Calculated properties

* Sr2CoZnN (space group P4/mmm): r2SCAN bulk elastic modulus 59 GPa
* Zr(SeO3)2 (space group P2_1/c): r2SCAN+rVV10 magnetic moment 0.00 μB/atom
* O1-NiO2, C_{O} defect: r2SCAN+rVV10 with HSE06 band edges (remark: further charges may be stable) spectral width of the emission at T = 300 K (h⁺ capture, initial q = -1) 0.29 eV
* U2N2Te (space group I4/mmm), (101) surface, 11.0-Å-thick slab: BLYP (remark: doubtful: it includes the strain energy of another functional's geometry) surface energy per unit area 0.79 J/m²
* intermetallic Ti3Rh2Sn3 (space group P-62m): r2SCAN DOS at EF with SOC 0.67 per eV per atom
* potassium tin bromide (K2SnBr4) (space group C2/m): r2SCAN atomic volume 35.3 Å^3/atom
* sulvanite-type Cu3NbSe4, 300 K: r2SCAN κL 5.6 W/mK, monoisotopic lattice thermal conductivity 5.7 W/mK, polycrystalline lattice thermal conductivity (100 nm grain size) 2.8 W/mK, thermal diffusivity α (lattice only) 3.3 mm²/s, volumetric heat capacity at constant volume 1.72 MJ/(m³ K), mode-heat-capacity-weighted average anharmonic linewidth as a percentage of frequency 1.6
* Y4Ni3FeO12 (space group P-1): HSE06 largest sphere-integrated Fe moment magnitude 3.79 Bohr magnetons, largest sphere-integrated Ni moment magnitude 1.25 Bohr magnetons, largest sphere-integrated O moment magnitude 0.10 Bohr magnetons
* FrTaN2 (space group I-42d): r2SCAN + SOC valence-band spin splitting Δv 0.00 meV, magnitude of the conduction-band spin splitting 1 meV
* NiSnF6 (space group R-3), -3% uniaxial strain along [0001]: PBEsol largest single-site spin moment (m_max) 1.688 Bohr magnetons, elastic strain energy 2.056 meV atom⁻¹, axial stress under uniaxial loading (tensile positive) -1.610 GPa
* Rb2AgVS4 (space group Fddd): r2SCAN+rVV10 mean Bader basin volume V_Bader of Rb 27.8 Å3, mean Bader basin volume V_Bader of Ag 21.7 Å3, mean Bader basin volume V_Bader of V 9.5 Å3, mean Bader basin volume V_Bader of S 33.2 Å3
* lead titanium niobium oxide (Pb2TiNbO6) (space group P4/mmm), +2% biaxial strain parallel to (001), zero out-of-plane strain: HISS lowest Γ-point phonon frequency excluding acoustic modes (imaginary reported as negative) -75.53 cm-1
* Al2Ge2O7 (space group C2/c), Al migration by the vacancy mechanism, charge: 3, path: the easiest that leads in all three directions: r2SCAN on a learned potential's paths migration barrier Em for 3D percolation 1.94 eV
* HfPd3 (space group Pm-3m), neutral Pd-on-Hf antisite, 32-atom cell, Hf-rich: PET-MAD-S 1.6 (machine-learned potential) formation energy E_f 3.71 eV
* intermetallic Co4Ni (space group Immm): r2SCAN ε2^inter(3 eV) 18, ε2^inter(5 eV) 3.9
* copper uranium tin sulfide (CuUSn2S5) (space group Cmc2_1): r2SCAN+rVV10 band center ε_5s − E_VBM of occupied Sn states -5.74 eV, Sn 5p orbital occupancy per atom 1.6, S 3p orbital occupancy per atom 4.5, band center ε_3p − E_VBM of occupied S states -3.42 eV
* ordered Ge0.875Si0.125 (space group Pm): HSE06 calculated largest spacing between adjacent energy levels near the Fermi level 0.529 eV, calculated electronic gap between occupied and empty levels 0.529 eV
* lanthanum iridium gallium silicide (La2Ir4GaSi3) (space group P-4m2): r2SCAN DOS at EF with SOC 0.51 per eV per atom
* CaNi2GeSi (space group I4mm): r2SCAN reflection dip wavelength λ_dip 470 nm, dip reflectance 38 %
* AgGeF3 (space group P2_1/c): r2SCAN mass per unit volume 4.80 g/cc, decomposition energy ΔEd (compound minus competing phases) 26 meV atom⁻¹, energy of cohesion 3.80 eV atom⁻¹
* B3AlN3As (space group Amm2), pressurized to 1.5 GPa: PBEsol lowest Γ-point phonon frequency excluding acoustic modes (imaginary reported as negative) -53.49 cm-1
* V-phase Sc2AlSi2: phonons alone in r2SCAN, at 300 K electron mean free path λ at 300 K (r2SCAN) 9.0 nm
* intermetallic Ga5Sn (space group Immm): r2SCAN bulk resistivity times mean free path along the axis where the product is largest 8.07 ×10⁻¹⁶ Ω m²
* V8MoWAl2 (space group I4/mmm): PBEsol atomic volume 13.7 Å^3/atom